DFT results

| Compound | Symmetry | System | Functional | Result |
|---|---|---|---|---|
| CaMgPd | Pnma | - | r²SCAN+rVV10 | K0 56 GPa |
| Zr3O3N2 | No. 8 | mobile electrons | HSE06 + SOC | peak τ-scaled power factor σS²/τ at 300 K 8.8 ×10¹⁰ W/(m K² s); peak τ-scaled power factor σS²/τ at 600 K 26 ×10¹⁰ W/(m K² s); peak τ-scaled power factor σS²/τ at 900 K 43 ×10¹⁰ W/(m K² s) |
| KIrF6 | No. 166 | (11-20) face, 7.6 Å film | r²SCAN+rVV10 | maximum local spin moment 1.053 μB |
| FePt6Ga | No. 123 | - | r2SCAN meta-GGA | elastic stiffness constant C11 328 GPa; elastic stiffness constant C12 204 GPa; elastic stiffness constant C13 200 GPa; elastic stiffness constant C33 330 GPa; elastic stiffness constant C44 96.2 GPa; elastic stiffness constant C66 107 GPa |